Simulation summary

With r²SCAN, we obtain for Ba2Mg3AlGe4 [P-4m2, tetragonal] an ε2^inter(0.5 eV) of 12, an ε2^inter(0.75 eV) of 8.8, an ε2^inter(1 eV) of 7.3, an ε2^inter(1.25 eV) of 8.3, an ε2^inter(1.5 eV) of 7.7 and an ε2^inter(2 eV) of 15. Calculations on HfZrPdZn [P4mm, tetragonal] with r²SCAN yield a zz component of the Zn electric-field-gradient tensor in its principal axis system of 0.55 ×10²¹ V/m², a zinc electric field gradient (EFG) asymmetry parameter of 0.37, a magnitude of e²qQ/h at the Zn site of 1.62 MHz and a highest zero-field quadrupole resonance frequency of the Zn nuclei of 0.474 MHz. With r²SCAN+D3(BJ)-ATM+SOC, we obtain for Ag2CuAsTe4 [I-4, tetragonal] a calculated band-gap energy of 0.00 eV. Calculations on Si on B's site in Sr6YAl(BO3)6 [R-3] with r²SCAN with HSE06 band edges yield a trap level Et − Ev (−1/+1) of 4.76 eV and a trap depth Ec − Et (−1/+1) of 2.06 eV. With r²SCAN+rVV10, we obtain for the (100) surface of Zn2Sn2Sb3As [C2, monoclinic] (half a plane of Sb termination above ZnSn) an outward shift δz of outer Sb atoms with respect to mid-slab of 0.09 Å. Calculations on Li2RaGeSe4 [I-42m] (+1.6% biaxial strain in the (001) plane) with PBEsol yield a lowest zone-center optical phonon frequency (negative if imaginary) of 53.21 1/cm. With r²SCAN, we obtain for MgZn2-type NdOs2 a ρ × λ (worst axis) of 12.0 ×10⁻¹⁶ Ω m². With HSE06, we obtain for a random alloy of La0.5Y0.5VO4 [I41/amd] an Ec(k ≈ (0, 0, 0.19)) − E_VBM of 4.65 eV. Calculations on cubic LiZn(110) grown on bixbyite Lu2O3(110) with r²SCAN+rVV10 (remark: this method failed a lab check: work of separation) yield an ideal work of separation (W_sep) of 1.28 J/m². Calculations on Ca4NBiTe [Cmcm] with r²SCAN+rVV10 yield a calculated direct band gap of 1.304 eV. With PET-OMAD-S (machine-learned potential), we obtain for LiTaO2 [P63/mmc, hexagonal] a bulk modulus B of 150 GPa. Calculations on CuIn2AsS2 [I-4m2] with r²SCAN yield a centroid of the Cu-projected phonon DOS of 97 1/cm, a centroid of the In-projected phonon DOS of 121 1/cm, a centroid of the As-projected phonon DOS of 178 1/cm and a centroid of the S-projected phonon DOS of 246 1/cm.